Calculated properties

With r²SCAN, we obtain for La2Ir3Al (R-3m) a magnetic moment of 0.00 μB per formula unit.
With r²SCAN, we obtain for Ba8Pt3P3 (R3) a magnetic moment of 0.00 μB per formula unit.